Calculated properties

compound & symmetry & functional & remark & result \\
\hline
AlB2-type YSi$_{2}$(10$\bar{1}$0)/cubic Li$_{2}$AgSb(110) stack & - & r2SCAN+rVV10 & this method failed a lab check: work of separation & work of separation 0.925 J/m² \\
Ba$_{2}$Sr$_{2}$Ti$_{2}$Nb$_{4}$O$_{13}$ & Fmm2 & r2SCAN & - & formation energy -3.0 eV/atom \\